| Compound | Symmetry | Method | Result |
|---|---|---|---|
| orthorhombic W2S3Se | Pmn21 | PET-OMat-S+D3(BJ) (machine-learned potential) | conventional cell volume 218.5 Å³; number of formula units Z 2 |
| monoclinic ordered GaSb0.75As0.25 | Cm | GGA-PBE | cell volume 454.9 Å³; number of atoms in the cell 16 |
| tetragonal Ga4Si2SeS | I-4 | vdW-DF2 | unit cell volume 400.5 Å³; number of formula units Z 2 |
| monoclinic ordered Sc0.5Al0.5N | C2/m | MACE-MPA-0 (machine-learned potential) | unit cell volume 243.4 Å³; number of atoms in the cell 24 |
| monoclinic Al3SbP2 | Cc | GGA-PBE | cell volume 565.4 Å³; number of atoms in the cell 24 |
| monoclinic V4CrFe | C2/m | r²SCAN | volume of the unit cell (Z = 2) 149.9 Å³; volume per atom 12.49 Å³ |
| ZnSO4 | I-4 | GGA-PBEsol | unit cell volume (12 atoms) 181.8 Å³ |
| CsCl-type LuPd | Pm-3m | r²SCAN+D4 | cell volume 39.58 Å³; number of formula units Z 1 |
| tetragonal ordered PtSe0.5S0.5 | P4/mmm | MACE-MPA-0 (machine-learned potential) | cell volume 71.62 Å³; number of atoms in the cell 4 |
| orthorhombic Sn3SiO5 | Pmc21 | r²SCAN+rVV10 | cell volume (Z = 2) 272.7 Å³ |
| orthorhombic Pd3Cu2Ge | Cmmm | HSE | unit-cell volume (Z = 2) 165.9 Å³; volume per atom 13.82 Å³ |
| tetragonal ordered MgS0.5Te0.5 | P4/mmm | GGA-PBEsol | unit cell volume (4 atoms) 87.39 Å³ |
| rhombohedral GaCr8Te16 | R-3m | r²SCAN+rVV10 | volume of the unit cell (hexagonal axes, 75 atoms) 1979 Å³ |
| orthorhombic Zr2WMoS8 | Pmm2 | rev-vdW-DF2 | volume of the conventional unit cell 237.6 Å³; number of formula units Z 1 |
| rhombohedral PtSSe | R-3m | LDA | cell volume V (hexagonal axes) 341.2 Å³; number of formula units Z 6 |
| orthorhombic Sr4Ga3Si | Pmm2 | optPBE-vdW | unit-cell volume (8 atoms) 244.7 Å³; volume per atom 30.58 Å³ |
| tetragonal Tl2PdCl4 | P4/mmm | r²SCAN+rVV10 | volume of the unit cell 207.3 Å³; number of formula units Z 1 |
| tetragonal La2CuIrAs2O2 | P-4m2 | r²SCAN | cell volume V 146.0 Å³; number of formula units Z 1 |
| monoclinic Zn2Ge2SbP3 | C2 | HSE | unit-cell volume 352.0 Å³; number of formula units Z 2; volume per atom 22.00 Å³ |
| Si6C | R3m | GGA-PBEsol | unit cell volume (hexagonal axes) 719.8 Å³; number of formula units Z 6; volume per atom 17.14 Å³ |
| TaIn15As16 | I-43m | r²SCAN+rVV10 | unit cell volume 1792 Å³; number of formula units Z 2 |
| IrCo4Pt | C2 | MACE-MPA-0 (machine-learned potential) | unit cell volume (12 atoms) 151.3 Å³ |
| orthorhombic Rh3Co5 | Pmm2 | MACE-MPA-0 (machine-learned potential) | conventional cell volume 98.86 Å³; number of atoms in the cell 8 |
| Ba3In2P4 | C2/m | HSE | unit cell volume 538.9 Å³; number of atoms in the cell 18; volume per atom 29.94 Å³ |